{"compound": "rhombohedral Zr4InGaC2", "space_group": "R-3m", "method": "DFT-PBEsol", "cell volume V (hexagonal axes) [Å³]": 411.6, "number of atoms in the cell": 24}
{"compound": "orthorhombic Hf3O3N2", "space_group": "Cmcm", "method": "DFT-r2SCAN", "cell volume V [Å³]": 445.4, "number of atoms in the cell": 32}
{"compound": "Ca2ZrTaO6", "space_group": "P4/mmm", "method": "DFT-PBEsol", "cell volume V (Z = 1) [Å³]": 132.2, "volume per atom [Å³]": 13.22}
{"compound": "rhombohedral KRbCd2O3", "space_group": "R-3m", "method": "DFT (LDA)", "cell volume V (hexagonal axes, 21 atoms) [Å³]": 525.0, "volume per atom [Å³]": 25.00}
{"compound": "cubic Ba2CaSeO6", "space_group": "Fm-3m", "method": "MACE-MPA-0 (machine-learned potential)", "cell volume V [Å³]": 574.2, "number of atoms in the cell": 40, "volume per atom [Å³]": 14.35}
{"compound": "monoclinic CoTeBr", "space_group": "C2/m", "method": "rVV10", "cell volume V (12 atoms) [Å³]": 284.8}
{"compound": "orthorhombic Th2CoNiSi4", "space_group": "Amm2", "method": "DFT-r2SCAN", "cell volume V (Z = 2) [Å³]": 276.0, "volume per atom [Å³]": 17.25}
{"compound": "beta-La2WO6", "space_group": "P212121", "method": "DFT-r2SCAN", "cell volume V [Å³]": 1000, "number of formula units Z": 8}
{"compound": "Cu9Cd3SnSb3Se13", "space_group": "R3", "method": "DFT-HSE06", "cell volume V (hexagonal axes) [Å³]": 2077, "number of atoms in the cell": 87}
{"compound": "tetragonal Ti3FeCoZn", "space_group": "I4/mmm", "method": "PET-OMat-S (machine-learned potential)", "cell volume V [Å³]": 333.6, "number of formula units Z": 4, "volume per atom [Å³]": 13.90}
{"compound": "rhombohedral NaInSnP2", "space_group": "R3m", "method": "r2SCAN+rVV10", "cell volume V (hexagonal axes, Z = 3) [Å³]": 374.5}
{"compound": "monoclinic BaAgAl", "space_group": "P2_1/c", "method": "DFT-r2SCAN", "cell volume V [Å³]": 350.6, "number of formula units Z": 4}
{"compound": "rhombohedral Ir4GeSi", "space_group": "R-3m", "method": "DFT-r2SCAN", "cell volume V (hexagonal axes) [Å³]": 275.8, "number of formula units Z": 3, "volume per atom [Å³]": 15.32}
{"compound": "orthorhombic Hf2Ta2C3N", "space_group": "Pmmm", "method": "DFT-HSE06", "cell volume V (Z = 1) [Å³]": 92.57}
{"compound": "tetragonal IrNiCu2", "space_group": "P4mm", "method": "DFT (LDA)", "cell volume V [Å³]": 46.28, "number of atoms in the cell": 4}
{"compound": "trigonal CoPd2CuSn4", "space_group": "P3m1", "method": "PET-OMat-S (machine-learned potential)", "cell volume V (Z = 1) [Å³]": 155.3}